Q: What does r2SCAN+rVV10 with HSE06 band edges give for ZrS2 on ZrSe2?
A: The E_c(ZrS2) - E_c(ZrSe2) is -0.0848 eV.

Q: What does r2SCAN+rVV10 give for La4SbTe2Se (P2/m)?
A: The averaged La self-IFC is 89 N/m, the averaged Sb self-IFC is 118 N/m, the averaged Te self-IFC is 91 N/m and the averaged Se self-IFC is 91 N/m.

Task: estimate the DFT-HSE06 result for Pt7Ni (Fm-3m) (remark: without LO-TO splitting).
Answer: highest Γ-point phonon frequency 207 cm^-1

Q: What does DFT-HSE06 give for RuO2 (Pa-3)?
A: The m_e* (DOS) is 1.2 m_0, the conduction-band effective DOS at room temperature is 3.2e+19 per cm³, the effective mass (holes) is 1.4 m_0, the valence-band density-of-states effective mass is 2.4 m_0 and the effective density of states in the valence band at room temperature is 9.5e+19 per cm³.